First-principles data

trigonal In5BiSe [No. 143] / r2SCAN+rVV10 / volume of the conventional unit cell 1803 Å³ / number of atoms in the cell 63
rhombohedral MgCN2 (magnesium carbodiimide) [No. 166] / HSE06 / unit cell volume (hexagonal axes, 12 atoms) 130.9 Å³
monoclinic Ti3Mo2Ga3H [No. 12] / r2SCAN / unit cell volume (Z = 4) 501.8 Å³
trigonal KRuAlH6 [No. 149] / PBEsol / unit cell volume 101.0 Å³ / number of atoms in the cell 9
Cs2AgAuS2 [Pmma] / PET-MAD-S 1.6 (machine-learned potential) / volume of the conventional unit cell (12 atoms) 351.3 Å³
Al4CO4 [Cc] / r2SCAN / volume of the conventional unit cell 425.9 Å³ / number of atoms in the cell 36
monoclinic CuPt2FeO4 [No. 12] / PET-OMat-S (machine-learned potential) (remark: doubtful: it relaxed to a cell whose proportions differ from the given one's by over 8%) / conventional cell volume (16 atoms) 186.1 Å³ / volume per atom 11.63 Å³
cubic ScIr2Pb [No. 225] / HSE06 / volume of the unit cell 277.6 Å³ / number of formula units Z 4
rhombohedral Ga2AlP3 [No. 146] / PET-OMat-S (machine-learned potential) / conventional cell volume (hexagonal axes) 752.4 Å³ / number of formula units Z 6
rhombohedral Pt3CuAs8 [No. 148] / r2SCAN / volume of the unit cell (hexagonal axes) 649.4 Å³ / number of formula units Z 3
TiZnGaAl [Pmmm] / r2SCAN / unit-cell volume 59.56 Å³ / number of atoms in the cell 4
NiCo3Te8 [R-3m] / r2SCAN+rVV10 / cell volume (hexagonal axes, 36 atoms) 848.5 Å³
monoclinic KInAs [No. 12] / MACE-MPA-0 (machine-learned potential) / volume of the conventional unit cell (Z = 4) 385.6 Å³ / volume per atom 32.13 Å³
MgZn3Ge2O8 [R-3m] / rigid-ion Morse (force field) / volume of the conventional unit cell (hexagonal axes, 42 atoms) 425.2 Å³
rhombohedral Li2Zn2PSb [No. 160] / r2SCAN / volume of the unit cell (hexagonal axes) 330.2 Å³ / number of formula units Z 3 / volume per atom 18.35 Å³
tetragonal TlCl (thallous chloride) [No. 141] / r2SCAN+rVV10 / cell volume V 475.5 Å³ / number of formula units Z 8
tetragonal Cs5BrCl4 [No. 87] / r2SCAN+rVV10 / volume of the unit cell 852.0 Å³ / number of formula units Z 2
tetragonal CdHgTe2 [No. 123] / r2SCAN / cell volume 113.0 Å³ / number of atoms in the cell 4
SrSc2FeO6 [R-3] / PBEsol / unit-cell volume (hexagonal axes, Z = 3) 369.8 Å³ / volume per atom 12.33 Å³
orthorhombic V5Al [No. 65] / LDA / conventional cell volume 155.4 Å³ / number of formula units Z 2 / volume per atom 12.95 Å³
monoclinic Y6ScGaN8 [No. 12] / PBEsol / volume of the unit cell 426.8 Å³ / number of formula units Z 2 / volume per atom 13.34 Å³
monoclinic HfTiTe4 [No. 13] / r2SCAN+D3(BJ) / cell volume V 347.1 Å³ / number of formula units Z 2
MnFeCo6Si8 [R3] / SevenNet-l3i5 (machine-learned potential) / unit cell volume (hexagonal axes) 526.3 Å³ / number of atoms in the cell 48
monoclinic Ba2BiTaO6 / r2SCAN / cell volume 315.4 Å³ / number of atoms in the cell 20
monoclinic In3AlN3Sb [No. 8] / r2SCAN-L / unit cell volume 285.3 Å³ / number of atoms in the cell 16
ScAl5N6 [P3m1] / PET-MAD-S 1.6 (machine-learned potential) / unit cell volume 132.6 Å³ / number of formula units Z 1
CaFePdGe2 [I-4m2] / PET-OMat-S (machine-learned potential) (remark: not the ground state) / unit-cell volume 179.0 Å³ / number of atoms in the cell 10
orthorhombic Hf4TiSi5 [No. 71] / r2SCAN / volume of the conventional unit cell 371.3 Å³ / number of formula units Z 2
monoclinic Ca2SiB2O7 [No. 14] / r2SCAN / volume of the unit cell (Z = 4) 487.7 Å³
triclinic Cu13Ga2 [No. 2] / r2SCAN / cell volume V 177.6 Å³ / number of atoms in the cell 15
orthorhombic Nb12Sn3Bi [No. 47] / r2SCAN / unit-cell volume (Z = 1) 300.8 Å³
trigonal Si3Ge13 [No. 156] / PBE / volume of the conventional unit cell 369.4 Å³ / number of atoms in the cell 16